First-principles data

Formula; Space group; System; Theory; Remark; Result
monoclinic Li₂AgUSe₄; P2/m, No. 10; -; r²SCAN; -; band centre from the Fermi level (filled shells, Se 4p) -2.51 eV
trigonal Fr₂CeCl₆; P3̄m1, No. 164; -; r2SCAN+U; -; "energy above hull 0.0 meV/atom; density 4.27 g/cm³"
Ag2Rh3O8; C2/m; -; r²SCAN; -; "resistivity times mean free path along worst axis 50.3 ×10⁻¹⁶ Ω m²; spin polarisation of current -80 %"
tetragonal CaYPd₅Si₂; P4/mmm, No. 123; -; r²SCAN; -; bulk modulus 121 GPa
SrCaCrF7; Pnma; (001) surface, ending in Ca over 2 F; r2SCAN+U; -; surface energy 0.8 J/m²
tetragonal Ru₄Ni₂Al₃Ga₃; I4/mmm, No. 139; -; vdW-DF; doubtful: it includes the strain energy of another functional's geometry; energy of formation -0.4 eV per atom
triclinic ordered ReS₀.₅Se₁.₅; P1̄, No. 2; 2D form, 2 layers thick; PET-MAD-S 1.6+D3(BJ) (machine-learned potential); -; cleavage energy 0.4 J/m²
triclinic BaPtTe₆; P1̄, No. 2; -; HSE; -; energy of formation -0.6 eV per atom
tetragonal Ba₂AgZn₃Al₄; P4̄m2, No. 115; -; r²SCAN; -; bulk modulus 53 GPa
monoclinic IGZO; P2/m, No. 10; (V_Ga–Sn_In) defect complex, ordered alloy structure; HSE; "Sn_In–v_Ga(+3) can rearrange into a lower defect; the host may rearrange around Sn_In–v_Ga(+3); Sn_In–v_Ga(+2) can rearrange into a lower defect; the host may rearrange around Sn_In–v_Ga(+2)"; "transition level above valence band (+3/+2) 0.41 eV; transition level below conduction band (+3/+2) 2.57 eV"
Al4PAs3; Amm2; on the lattice of Ga4PAs3; r²SCAN; -; "mean distance to the nearest neighbour 2.411 Å; mean distance from the Al site to its 4 nearest neighbours 2.430 Å"
CsPb(CO3)F; P-6m2; -; r²SCAN; -; "field gradient Vzz (F) 5.54 ×10²¹ V/m²; field gradient's asymmetry (F) 0.00"
orthorhombic Ag₂RuO₄; Pnma, No. 62; -; r²SCAN; -; "nearest neighbours (Ru–O) 1.76 Å; nearest neighbours (Ag–O) 2.34 Å"
half-Heusler TiPtGe; -; V_Ge; r2SCAN with HSE06 band edges; further charges may be stable; "unpaired electrons (charge +1) 1; unpaired electrons (charge 0) 0.00; unpaired electrons (charge -1) 3; unpaired electrons (charge -2) 2; unpaired electrons (charge -3) 1; unpaired electrons (charge -4) 0.00"
ScTaSi2O8; I-4m2; -; r²SCAN; -; bulk modulus 239 GPa
orthorhombic TaV₃Mn₄; Pmmm, No. 47; -; r²SCAN; -; "reflectance (450 nm) 50 %; reflectance (550 nm) 48 %; reflectance (633 nm) 49 %; reflectance (650 nm) 49 %"